Calculated properties

1T-platinum diselenide [P3̄m1] by DFT (LDA) (remark: doubtful: it relaxed to a cell whose proportions differ from the given one's by over 8%) -> unit cell volume 57.97 Å³, number of atoms in the cell 3
monoclinic Ag₂CdGeSe₂Te₂ [C2] by DFT-HSE06 -> unit cell volume (16 atoms) 470.5 Å³
rhombohedral Cs₃Rb₅(SH)₄I₄ [R3m] by r2SCAN+rVV10 -> unit cell volume (hexagonal axes, 60 atoms) 2199 Å³
cubic TiIrP [F4̄3m] by DFT-r2SCAN -> unit cell volume 191.9 Å³, number of atoms in the cell 12, volume per atom 15.99 Å³
tetragonal LaCuNiP₂ [I4̄m2] by MACE-MPA-0 (machine-learned potential) -> unit cell volume (Z = 2) 161.3 Å³
YGaH6 [R-3m] by revTPSS -> unit cell volume (hexagonal axes) 203.5 Å³, number of atoms in the cell 24, volume per atom 8.479 Å³
orthorhombic MnCoAs [Pmm2] by DFT-PBEsol -> unit cell volume (6 atoms) 74.17 Å³
tetragonal Rb₇O₂Br₃ [I4/mmm] by r2SCAN+rVV10 -> unit cell volume (Z = 2) 811.7 Å³
tetragonal Zr₅Cu₄ [I4/mmm] by DFT-r2SCAN -> unit cell volume 324.4 Å³, number of formula units Z 2
orthorhombic cobalt chromate [Cmcm] by DFT-PBE (remark: doubtful) -> unit cell volume (Z = 4) 283.9 Å³
monoclinic NaTiO(PO₄) [Cc] by DFT-PBEsol -> unit cell volume 361.9 Å³, number of atoms in the cell 32
hexagonal LiGeSi₂As₃ [P6₃/m] by r2SCAN+rVV10 -> unit cell volume (Z = 6) 1029 Å³